DFT results

Zn$_4$TeSe$_3$ (P-43m) was studied in vdW-DF-cx, where its bulk modulus equals 59 GPa.

Al$_2$AgTi (P4/mmm) was studied in DFT (r2SCAN), where its V/N equals 16 A^3/atom.

Within DFT (r2SCAN), Ta3VRe2Al2 (C2) is found to have a bulk modulus of 226 GPa.

cubic AgCs$_2$SbCl$_6$ was studied in DFT (r2SCAN), where its E$_{form}$ equals -1.5 eV per atom.

GaInSrH$_2$ (P3m1) was studied in DFT (r2SCAN), where its ρ equals 5.15 g/cm3, its ΔE vs. competing phases equals 16 meV/atom, its cohesion energy equals 2.78 eV per atom and its D(E$_F$) equals 0.04 per eV per atom.

BiGeSbO$_6$ (P312) was studied in DFT (r2SCAN), where its optical dielectric constant calculated with r2SCAN equals 4.63.

Within DFT-PBE, B1 LaTe (-3% biaxial strain in the (111) plane) (remark: without LO-TO splitting) is found to have an ω$_{max}$(Γ) of 150 cm-1.

Mn$_3$K$_4$F$_{12}$ (Cmmm) was studied in r2SCAN+U, where its ρ equals 3.23 g/cm3 and its ΔE vs. competing phases equals -11 meV/atom.

Within DD-RSH-CAM with spin-orbit coupling, Lu2O2Se (P-3m1) is found to have an offset of the lowest direct gap above the band gap calculated with DD-RSH-CAM of 0.09 eV.

Within DFT (r2SCAN), Pt$_3$TiSc$_2$ (Cmmm) is found to have a ρ of 11.58 g/cm3, a cohesion energy of 6.11 eV per atom and a D(E$_F$) of 0.625 per eV per atom.

As measured, BaS (Fm-3m) has a bulk modulus of 55.1 GPa (diamond-anvil powder XRD). NaCl-type BaS was studied in DFT-PBE, where its bulk modulus equals 42 GPa.

HgZnS2 (P3m1) was studied in DFT-PBEsol, where its elastic stiffness constant C$_{13}$ equals 48.40 GPa, its elastic stiffness constant C$_{33}$ equals 128.8 GPa, its elastic stiffness constant C$_{44}$ equals 19.73 GPa, its isotropic Poisson ratio (VRH) equals 0.350, its longitudinal wave speed c$_L$ in a polycrystal equals 3.936 km s⁻¹ and its v$_t$ (polycrystal) equals 1.890 km s⁻¹.